We ran LDA on In2BiSb [P-4m2] and found that its volume of the unit cell (4 atoms) is 139.2 Å³.